Formula, Space group, Method, Remark, Result
CrGeSTe, R-3m, DFT (PBEsol), another spin order may be lower, total spin moment 4.00 μB/formula unit
tetragonal CdIn2SiN4, I-42m, DFT (r2SCAN), -, total magnetic moment per formula unit 0.00 μB
monoclinic NiPtSi2S2, P21, DFT (r2SCAN), -, total magnetic moment 0.00 μB per formula unit
orthorhombic CrGaB, Cmcm, DFT (r2SCAN), the magnetic order is undecided, magnetic moment 0.00 μB/formula unit